DFT results

Formula; Symmetry; Theory; Remark; Result
Ba5Bi2OSe; P4/mmm; HSE06 + SOC; -; "intrinsic thermopower at 300 K 186 uV/K; intrinsic thermopower at 600 K 114 uV/K; intrinsic thermopower at 900 K 87 uV/K"
Re4Si7; Cm; HSE06 + SOC; -; "intrinsic Seebeck coefficient along the direction of highest electrical conductivity at 300 K 322 uV/K; intrinsic Seebeck coefficient along the direction of highest electrical conductivity at 600 K 160 uV/K; intrinsic Seebeck coefficient along the direction of highest electrical conductivity at 900 K 110 uV/K; thermopower S at 300 K (undoped, direction of second-highest electrical conductivity) 341 uV/K; thermopower S at 600 K (undoped, direction of second-highest electrical conductivity) 226 uV/K; thermopower S at 900 K (undoped, direction of second-highest electrical conductivity) 186 uV/K"
ordered Mg0.5Hg0.5Se; No. 31; r2SCAN + SOC; The undoped crystal's own electrons and holes change the coefficient by 10 μV/K or more up to 10¹⁸ per cm³ at 900 K, and the second set's often at heavier doping and lower temperature too. Those values hang on the gap, and on giving electrons and holes the same relaxation time. r2SCAN usually makes a gap too narrow. HSE06 gives these bands a gap of 1.28 eV; "S_a (undoped, 600 K) -321 uV/K; S_a (undoped, 900 K) -256 uV/K; intrinsic b-axis thermopower at 600 K -693 uV/K; intrinsic b-axis thermopower at 900 K -487 uV/K; c-axis Seebeck coefficient α_c (undoped, T = 600 K) -566 uV/K; c-axis Seebeck coefficient α_c (undoped, T = 900 K) -370 uV/K"
SrGa2As2; P2/m; r2SCAN + SOC; The undoped crystal's own electrons and holes change the coefficient by 10 μV/K or more up to 10¹⁹ per cm³ at 900 K, and the second set's often at heavier doping and lower temperature too. Those values hang on the gap, and on giving electrons and holes the same relaxation time. r2SCAN usually makes a gap too narrow. HSE06 gives these bands a gap of 0.83 eV; "intrinsic Seebeck coefficient along the direction of highest electrical conductivity at 600 K -429 uV/K; intrinsic Seebeck coefficient along the direction of highest electrical conductivity at 900 K -322 uV/K; thermopower S at 300 K (undoped, direction of second-highest electrical conductivity) -777 uV/K; thermopower S at 600 K (undoped, direction of second-highest electrical conductivity) 64 uV/K; thermopower S at 900 K (undoped, direction of second-highest electrical conductivity) 144 uV/K"
ZnAl2B28; No. 1; HSE06 + SOC; -; "intrinsic Seebeck coefficient along the direction of highest electrical conductivity at 600 K -90 uV/K; intrinsic Seebeck coefficient along the direction of highest electrical conductivity at 900 K -82 uV/K; thermopower S at 600 K (undoped, direction of second-highest electrical conductivity) -254 uV/K; thermopower S at 900 K (undoped, direction of second-highest electrical conductivity) -223 uV/K; thermoelectric power of the undoped crystal along its least conducting principal axis at 600 K 63 uV/K; thermoelectric power of the undoped crystal along its least conducting principal axis at 900 K 78 uV/K"
rhombohedral cesium germanium bromide; No. 160; r2SCAN + SOC; -; "intrinsic thermopower at 600 K 384 uV/K; intrinsic thermopower at 900 K 205 uV/K"
Ag3SiP7; No. 11; HSE06 + SOC; -; "intrinsic thermopower at 600 K -166 uV/K; intrinsic thermopower at 900 K -103 uV/K"
Ca3SnTe4; No. 123; r2SCAN + SOC; The undoped crystal's own electrons and holes change the coefficient by 10 μV/K or more up to 10¹⁸ per cm³ at 900 K, and the second set's often at heavier doping and lower temperature too. Those values hang on the gap, and on giving electrons and holes the same relaxation time. r2SCAN usually makes a gap too narrow. HSE06 gives these bands a gap of 0.86 eV; "S_a (undoped, 600 K) 92 uV/K; S_a (undoped, 900 K) 37 uV/K; c-axis Seebeck coefficient α_c (undoped, T = 600 K) -623 uV/K; c-axis Seebeck coefficient α_c (undoped, T = 900 K) -480 uV/K"
AuSbF6; No. 225; r2SCAN + SOC; The undoped crystal's own electrons and holes change the coefficient by 10 μV/K or more up to 10²⁰ per cm³ at 600 K and up to 10²⁰ at 900 K, and the second set's often at heavier doping and lower temperature too. Those values, of which some even have their sign reversed, hang on the gap, and on giving electrons and holes the same relaxation time. r2SCAN usually makes a gap too narrow. HSE06 gives these bands a gap of 1.70 eV; "intrinsic thermopower at 300 K -534 uV/K; intrinsic thermopower at 600 K -288 uV/K; intrinsic thermopower at 900 K -215 uV/K"
Sn3Se2S2; No. 12; HSE06 + SOC; -; "intrinsic Seebeck coefficient along the direction of highest electrical conductivity at 600 K -651 uV/K; intrinsic Seebeck coefficient along the direction of highest electrical conductivity at 900 K -431 uV/K; thermopower S at 600 K (undoped, direction of second-highest electrical conductivity) -474 uV/K; thermopower S at 900 K (undoped, direction of second-highest electrical conductivity) -376 uV/K; thermoelectric power of the undoped crystal along its least conducting principal axis at 600 K 453 uV/K; thermoelectric power of the undoped crystal along its least conducting principal axis at 900 K 232 uV/K"
ruarsite (RuAsS); P21/c; r2SCAN + SOC; The undoped crystal's own electrons and holes change the coefficient by 10 μV/K or more up to 10¹⁹ per cm³ at 900 K, and the second set's often at heavier doping and lower temperature too. Those values hang on the gap, and on giving electrons and holes the same relaxation time. r2SCAN usually makes a gap too narrow. HSE06 gives these bands a gap of 1.51 eV; "intrinsic thermopower at 600 K 109 uV/K; intrinsic thermopower at 900 K 70 uV/K"
BiCuSnS4; No. 74; r2SCAN + SOC; The undoped crystal's own electrons and holes change the coefficient by 10 μV/K or more up to 10²⁰ per cm³ at 300 K, up to 10²⁰ at 600 K and up to 10²¹ at 900 K, and the second set's often at heavier doping and lower temperature too. Those values, of which some even have their sign reversed, hang on the overlap, and on giving electrons and holes the same relaxation time. r2SCAN can close a real gap. HSE06 gives these bands a gap of 0.29 eV; "c-axis Seebeck coefficient α_c (undoped, T = 300 K) 7 uV/K; c-axis Seebeck coefficient α_c (undoped, T = 600 K) -49 uV/K; c-axis Seebeck coefficient α_c (undoped, T = 900 K) -70 uV/K"
Bi3InSe6; No. 160; HSE06 + SOC; -; "S_a (undoped, 300 K) -245 uV/K; S_a (undoped, 600 K) -177 uV/K; S_a (undoped, 900 K) -149 uV/K"
Ag2PdO2; Immm; HSE06 + SOC; -; "S_a (undoped, 600 K) 270 uV/K; S_a (undoped, 900 K) 90 uV/K; intrinsic b-axis thermopower at 600 K -350 uV/K; intrinsic b-axis thermopower at 900 K -215 uV/K; c-axis Seebeck coefficient α_c (undoped, T = 600 K) -755 uV/K; c-axis Seebeck coefficient α_c (undoped, T = 900 K) -478 uV/K"
Ag2CuPTe4; No. 82; r2SCAN + SOC; The undoped crystal's own electrons and holes change the coefficient by 10 μV/K or more up to 10¹⁹ per cm³ at 300 K, up to 10²⁰ at 600 K and up to 10²⁰ at 900 K, and the second set's often at heavier doping and lower temperature too. Those values hang on the overlap, and on giving electrons and holes the same relaxation time. r2SCAN can close a real gap. HSE06 gives these bands a gap of 0.37 eV; "S_a (undoped, 300 K) -11 uV/K; S_a (undoped, 600 K) -4 uV/K; S_a (undoped, 900 K) 6 uV/K; c-axis Seebeck coefficient α_c (undoped, T = 300 K) 20 uV/K; c-axis Seebeck coefficient α_c (undoped, T = 600 K) 51 uV/K; c-axis Seebeck coefficient α_c (undoped, T = 900 K) 87 uV/K"
La3CuSnSe7; No. 173; r2SCAN + SOC; -; intrinsic thermopower at 900 K -276 uV/K